First-principles data

r²SCAN + SOC predicts that electrons in BeAlB (F-43m) (remark: The undoped crystal's own electrons and holes change the coefficient by 10 μV/K or more up to 10¹⁹ per cm³ at 300 K, up to 10²⁰ at 600 K and up to 10²⁰ at 900 K, and the second set's often at heavier doping and lower temperature too. Those values, of which some even have their sign reversed, hang on the gap, and on giving electrons and holes the same relaxation time. r2SCAN can close a real gap. HSE06 gives these bands a gap of 0.24 eV) has a maximum power factor per unit relaxation time (PF/τ) at 300 K of 6.7 ×10¹⁰ W/(m K² s), a maximum power factor per unit relaxation time (PF/τ) at 600 K of 19 ×10¹⁰ W/(m K² s) and a maximum power factor per unit relaxation time (PF/τ) at 900 K of 39 ×10¹⁰ W/(m K² s).